- ZrO2 [Pca2_1]: rigid-ion Morse (force field) unit cell volume (12 atoms) 136.9 Å³, volume per atom 11.41 Å³
- 2H-AgCoO2 [P6_3/mmc]: DFT-PBEsol unit-cell volume (8 atoms) 85.69 Å³
- SrO2 [Cmcm]: DFT-HSE06 unit cell volume 208.3 Å³, number of formula units Z 4
- BaO2·8H2O [C2/c]: DFT-r2SCAN volume of the unit cell 941.8 Å³, number of atoms in the cell 108
- CuAsBrCl6 [P1]: r2SCAN+U+rVV10 volume of the unit cell (Z = 1) 250.3 Å³
- Ni5Ga2P [Pbam]: DFT-PBE cell volume V (Z = 2) 186.4 Å³
- OsIrB2 [P-6m2]: DFT-r2SCAN cell volume (Z = 2) 84.00 Å³
- CdZnGe2Sb4 [I-4]: DFT-r2SCAN volume of the conventional unit cell 480.2 Å³, number of atoms in the cell 16, volume per atom 30.01 Å³
- Sb2STe2 [Cm]: MACE-MPA-0+D3(BJ) (machine-learned potential) volume of the unit cell 575.0 Å³, number of formula units Z 4
- KYTe2 [R-3m]: DFT-HSE06 unit cell volume (hexagonal axes, 12 atoms) 428.0 Å³
- TiSbCO5 [C2/m]: r2SCAN+U+rVV10 volume of the conventional unit cell 457.6 Å³, number of atoms in the cell 32, volume per atom 14.30 Å³
- LaHfNO2 [Pmma]: DFT-PBEsol unit cell volume 138.1 Å³, number of formula units Z 2
- YInN2 [R-3m]: DFT-PBE unit-cell volume (hexagonal axes) 166.1 Å³, number of formula units Z 3
- half-Heusler LuPdSb [F-43m]: DFT-HSE06 conventional cell volume (Z = 4) 273.5 Å³
- In4GaPSb4 [Imm2]: N12 unit cell volume (20 atoms) 628.1 Å³
- La2PtGe2 [P42mc]: DFT-PBEsol cell volume (40 atoms) 956.0 Å³, volume per atom 23.90 Å³
- Th2SiTe2 [R-3m]: r2SCAN+rVV10 unit cell volume (hexagonal axes) 515.9 Å³, number of atoms in the cell 15
- Eu2Bi3 [Immm]: DFT-PBEsol cell volume (10 atoms) 318.5 Å³, volume per atom 31.85 Å³
- KZn2(BO3)Cl2 [R32]: DFT-r2SCAN unit cell volume (hexagonal axes) 559.4 Å³, number of formula units Z 3
- alpha-AgGaO2 [R-3m]: DFT (LDA) unit cell volume (hexagonal axes) 137.9 Å³, number of formula units Z 3
- rock-salt SnTe [Fm-3m]: DFT (LDA) unit-cell volume 242.7 Å³, number of atoms in the cell 8
- LiAlCl4 [P-42c]: r2SCAN+rVV10 unit cell volume (Z = 2) 298.4 Å³
- chalcopyrite ZnSiN2: DFT-r2SCAN unit cell volume (Z = 4) 163.7 Å³
- POBr2F [P21/c]: HSE06+D3 unit cell volume 476.8 Å³, number of formula units Z 4
- Ga3AlP3As [Cm]: DFT-PBEsol unit-cell volume 332.8 Å³, number of atoms in the cell 16
- Sc4RuPd2Zn [R-3m]: HSEsol volume of the unit cell (hexagonal axes) 412.7 Å³, number of formula units Z 3
- Mg6SSe5 [P31m]: DFT-PBEsol conventional cell volume (Z = 1) 306.0 Å³
- α-WB [I4_1/amd]: CHGNet 0.3.0 (machine-learned potential) unit cell volume (Z = 8) 169.1 Å³
- VTa4TiC6 [P-3m1]: DFT-HSE06 unit cell volume (Z = 1) 125.7 Å³
- HfW2O8 [P-3m1]: PET-OMat-S+D3(BJ) (machine-learned potential) cell volume V 187.0 Å³, number of formula units Z 1, volume per atom 17.00 Å³
- CoP3 [Im-3]: PET-OMat (a learned potential that was trained on PBE), at its own relaxed structure and not DFT's cell volume 460.2 Å³, number of atoms in the cell 32
- TlScF6 [R-3]: DFT-HSE06 volume of the conventional unit cell (hexagonal axes, Z = 3) 417.9 Å³